Computed values

DFT-PBEsol predicts that CoPd5 (P-62m) has a magnetic moment of 3.89 μB/formula unit.
DFT-HSE06 predicts that BaAg2SiSe4 (I-42m) has a magnetic moment of 0.00 μB/formula unit.
DFT-r2SCAN gives Rb2CuVS4 (Fddd) a magnetic moment of 0.00 μB/formula unit.
DFT-r2SCAN predicts that Ca3Rh2Cd4 (P-62m) has a magnetic moment of 0.00 μB/formula unit.
r2SCAN+rVV10 gives CaZn2As2 (P-3m1) a magnetic moment of 0.00 μB/formula unit.
DFT-PBEsol predicts that Eu6CdIn (P-6m2) (remark: another spin order may be lower) has a magnetic moment of 44.38 μB/formula unit.
DFT-r2SCAN predicts that V3GaC2 (P6_3/mmc) has a magnetic moment of 0.00 μB/formula unit.
AM05 predicts that europium titanate (Pm-3m) (remark: in its own antiferromagnetic order) has a magnetic moment of 0.00 μB/formula unit.
DFT-r2SCAN gives K9V2P4F5 (Cm) (remark: the magnetic order is undecided) a magnetic moment of 2.0 μB/formula unit.
DFT-r2SCAN gives AlCr4Te8 (F-43m) a magnetic moment of 11.33 μB/formula unit.
DFT-PBE predicts that Zr2Ga (I4/mcm) has a magnetic moment of 0.00 μB/formula unit.
DFT-r2SCAN gives AgPt(PO4)2 (P-1) a magnetic moment of 1.00 μB/formula unit.
r2SCAN+rVV10 gives Mg5Rh6Sb (Immm) a magnetic moment of 0.00 μB/formula unit.
HSE06+D3 predicts that antimony trioxide (Pccn) has a magnetic moment of 0.00 μB/formula unit.
DFT-r2SCAN predicts that A-site-ordered spinel CuInCr4S8 has a magnetic moment of 0.00 μB/formula unit.
r2SCAN+U+rVV10 gives In2V2O7 (C2/m) (remark: the magnetic order is undecided) a magnetic moment of 2.00 μB/formula unit.
DFT-r2SCAN predicts that Pd3Se4 (Cmcm) has a magnetic moment of 0.00 μB/formula unit.
DFT-HSE06 gives palladinite (palladium oxide) a magnetic moment of 0.00 μB/formula unit.
r2SCAN+U gives barium metavanadate (C222) a magnetic moment of 0.00 μB/formula unit.
DFT-PBEsol predicts that Fe5Pt4Pd (Pmmm) (remark: another spin order may be lower) has a magnetic moment of 16.23 μB/formula unit.
mBEEF predicts that Co5Si (P4/mmm) has a magnetic moment of 7.04 μB/formula unit.
DFT-HSE06 gives aktashite (Cu6Hg3As4S12) a magnetic moment of 0.00 μB/formula unit.
DFT-r2SCAN gives SrO2 (I4/mmm) a magnetic moment of 0.00 μB/formula unit.
DFT-PBEsol predicts that VFeCoAu (Pmmm) (remark: doubtful; another spin order may be lower) has a magnetic moment of 0.95 μB/formula unit.
DFT-r2SCAN gives Zr2NbGe2 (P4/mbm) a magnetic moment of 0.00 μB/formula unit.
DFT-r2SCAN predicts that Ba2AgP (R-3m) has a magnetic moment of 0.00 μB/formula unit.
DFT-r2SCAN gives Pd4Al3Si (R3) a magnetic moment of 0.00 μB/formula unit.
DFT-r2SCAN predicts that MgSO4 (Cmcm) has a magnetic moment of 0.00 μB/formula unit.
DFT-r2SCAN predicts that Cr2Ni6Ir (Fmmm) has a magnetic moment of 0.00 μB/formula unit.
DFT-r2SCAN gives MnHf2S4 (Fd-3m) a magnetic moment of 4.25 μB/formula unit.
DFT-r2SCAN predicts that Sc2ZrAu3 (P2/m) has a magnetic moment of 0.92 μB/formula unit.
DFT-HSE06 predicts that SrLaCrTcO6 (P2_1) has a magnetic moment of 0.00 μB/formula unit.